Compound & Space group & lab value & Theory & Resistivity ρ at 300 K [μΩ-cm] \\
\hline
antiperovskite SrPt3P & - & - & PBEsol + spin-orbit coupling & 92.0 \\
ScCrRh4Al2 & P4/mmm & - & DFT-PBEsol & 85.0 \\
Nb5TaC3N3 & P3m1 & - & DFT-r2SCAN & 30.6 \\
wolfram & Im-3m & resistivity 5.5 μΩ cm (bulk value) & DFT-r2SCAN & 5.0 \\